[r2SCAN] AgTe2F9 (P-1): energy offset between the first and second valence bands = 0.00 eV
[r2SCAN] Al2O18Se6Sr3 (R-3c): energy offset between the first and second valence bands = 0.00 eV
[r2SCAN] Cs2F8PaTl (I-4m2): energy offset between the first and second valence bands = 0.72 eV
[r2SCAN+rVV10] BCl4K (P2_1/m): energy offset between the first and second valence bands = 0.00 eV
[r2SCAN] AuScSe3Sr (Cmcm): energy offset between the first and second valence bands = 0.03 eV
[r2SCAN+rVV10] KS2Tb (R-3m): energy offset between the first and second valence bands = 0.00 eV
[r2SCAN] CdTh2N2Se2 (P42/nmc): energy offset between the first and second valence bands = 0.00 eV
[r2SCAN] Cs2O12SnW3 (C2): energy offset between the first and second valence bands = 0.02 eV